PET-MAD-S 1.6 (machine-learned potential) predicts that Pb₂Zn₂BiSbF₂ (P4mm) has a lowest zone-center optical phonon frequency (negative if imaginary) of 25.08 cm^-1.
r²SCAN predicts that intermetallic ScNiCu₄ (F4̄3m) has an Im ε_inter at ħω = 0.5 eV of 112, an Im ε_inter at ħω = 0.75 eV of 38, an Im ε_inter at ħω = 1 eV of 23, an Im ε_inter at ħω = 1.25 eV of 34, an Im ε_inter at ħω = 1.5 eV of 20 and an Im ε_inter at ħω = 2 eV of 20.
r2SCAN+rVV10 gives cesium lithium mercury chloride (CsLiHgCl₄) (P2₁/m) a shortest Hg–Cl distance of 2.41 Å, a shortest Li–Cl distance of 2.41 Å and a shortest Cs–Cl distance of 3.37 Å.
HSE predicts that molybdenum oxide (Mo₁₇O₄₇) (P1) has a magnitude of the largest Mo magnetic moment within atomic spheres of 0.87 Bohr magnetons.
r2SCAN with spin–orbit coupling gives Ta9O21(PO4) (I-4) a VB spin splitting of 3 meV and a conduction-band spin splitting of 0.00 meV.
r²SCAN predicts that a neutral In vacancy in CeCu2In (Fm-3m) (32-atom cell) has a DOS near EF (about ±0.4 eV) of 0.770 states/eV per atom, a spin polarization P close to the Fermi level of 46.03 % and a highest spin moment of any atom of 0.816 Bohr magnetons.
r2SCAN+rVV10 gives cesium lithium iridium chloride (Cs₂LiIrCl₆) (P3̄m1) a basal-plane hole effective mass of 5.3 mₑ and an effective mass of holes in the c direction of 2.6 mₑ.
HSE06 with spin–orbit coupling gives free carriers (electrons) in Ca(PF₆)F (P1̄) a thermopower S with 1e+18 carriers/cm³ at 900 K of -577 uV/K, a thermopower S with 1e+19 carriers/cm³ at 900 K of -380 uV/K and a thermopower S with 1e+20 carriers/cm³ at 900 K of -191 uV/K.
r²SCAN gives barium strontium fluoride (Ba₃SrF₈) (I4/mmm) an energy above the hull (EAH) of 10 meV/atom, an energy of cohesion of 5.43 eV atom⁻¹ and a ρ of 4.78 g/cc.
As measured, Ca2SiO4 (β (larnite), P21/c) has a refractive index of 1.715 (at 589 nm). As measured, Ca2SiO4 (β, P21/c) has a size of the birefringence of 0.016. GGA-PBEsol predicts that K2NiF4-type Ca₂SiO₄ (I4/mmm) has a lowest zone-center optical phonon frequency (negative if imaginary) of 193.2 cm^-1, a relative permittivity εr (electronic contribution, averaged over directions) of 3.799, a direction-averaged n(0) of 1.949 and a linear birefringence (e-ray index minus o-ray index) of 0.009.
MACE-MPA-0 (machine-learned potential) gives Cu₂PbGeCl₆ (R3̄) a bulk modulus B0 of 31 GPa.
r2SCAN+rVV10 with HSE06 band edges predicts that As vacancy in LaAs2 (P21/c) (site 4e at 0.46 0.15 0.67, in the growth that favours it most) (remark: further charges may be stable) has a defect formation energy E^f for a mid-gap Fermi level of 1.89 eV.
PBEsol+DMFT gives RhAsTe (P2₁3) a largest persistent d-electron local moment in the paramagnet of 0.000 Bohr magnetons and a largest instantaneous d-shell magnetic moment of 1.160 Bohr magnetons.
r²SCAN predicts that Ce3Si6N11 (P4bm) has an energy above the hull (EAH) of 0.0 meV/atom, an energy of cohesion of 6.13 eV atom⁻¹ and a ρ of 4.95 g/cc.
r²SCAN gives SrNb2O6 (P63/mcm) a pressure coefficient of the band gap dE_g/dP of -3.8 meV/GPa, a calculated change in band gap per unit volumetric strain of 0.35 eV, a calculated dE_g^dir/d ln V of -0.41 eV and a bulk modulus of 92.2 GPa.
r2SCAN+rVV10 gives monolayer platinum disulfide on a nickel(100) electrode (remark: the sheet didn't stay whole) an unrelaxed work of adhesion of 2.12 J/m², a vertical distance between the monolayer and the surface of 1.87 Å, a work function Φ of the contact of 5.07 eV and a vacuum level with the sheet relative to that without it of 0.279 eV.
r2SCAN with spin–orbit coupling predicts that electrons in CaIr2Ge2 (I4/mmm) (remark: The undoped crystal's own electrons and holes change the coefficient by 10 μV/K or more up to 10²¹ per cm³ at 300 K, up to 10²¹ at 600 K and up to 10²¹ at 900 K, and the second set's often at heavier doping and lower temperature too. Those values hang on the overlap, and on giving electrons and holes the same relaxation time) has a thermopower S with 1e+18 carriers/cm³ at 600 K of -1 uV/K, a thermopower S with 1e+19 carriers/cm³ at 600 K of -1 uV/K, a thermopower S with 1e+20 carriers/cm³ at 600 K of -1 uV/K and a thermopower S with 1e+21 carriers/cm³ at 600 K of -1 uV/K.
PET-OMat-S (machine-learned potential) gives a neutral Ar interstitial in CdIn2GeN4 (I-42m) (32-atom cell, from the pure elements) a ΔEf of 7.39 eV.
HSE06 with spin–orbit coupling gives free carriers (electrons) in rubidium carbide (RbC₈) (Fddd) a thermopower S with 1e+18 carriers/cm³ at room temperature of -5 uV/K, a thermopower S with 1e+19 carriers/cm³ at room temperature of -5 uV/K, a thermopower S with 1e+20 carriers/cm³ at room temperature of -5 uV/K and a thermopower S with 1e+21 carriers/cm³ at room temperature of -5 uV/K.
optB88-vdW gives intermetallic ZrV₄Hf (F4̄3m) an average volume per atom of 16.2 A^3/atom.
r2SCAN with HSE06 band edges gives a silver antisite on the tin site in AgSnO(AsO₄) (C2/c) a number of unpaired electrons in the 0 charge state of 1, a number of unpaired electrons in the -1 charge state of 0.00 and a number of unpaired electrons in the -2 charge state of 1.
SevenNet-l3i5 (machine-learned potential) gives intermetallic ScTi₂Mn₃ (P4/mmm) a bulk modulus B0 of 125 GPa.
r2SCAN+rVV10 gives thallium scandium selenide (TlScSe₂) (R3̄m) a square root of the c-axis mean-square displacement (MSD) of Tl at 298 K of 0.156 Å, an rms vibrational amplitude of thallium in a direction perpendicular to c at 298 K of 0.144 Å, a square root of the c-axis mean-square displacement (MSD) of Sc at 298 K of 0.104 Å, an rms vibrational amplitude of scandium in a direction perpendicular to c at 298 K of 0.088 Å, a square root of the c-axis mean-square displacement (MSD) of Se at 298 K of 0.099 Å and an rms vibrational amplitude of selenium in a direction perpendicular to c at 298 K of 0.090 Å.
r2SCAN+rVV10 shifted to the HSE06 gap gives K4CeBi3S8 (R-3m) a calculated blueshift of the absorption onset from the bandgap of 0.17 eV, a lowest photon energy with direct absorption coefficient α_dir ≥ 10 μm⁻¹ of 4.73 eV, a direct contribution to the absorption coefficient at 589 nm of 0.00 per μm and a theoretical maximum power conversion efficiency of a 0.5 μm thick solar cell from direct absorption of 7.2 %.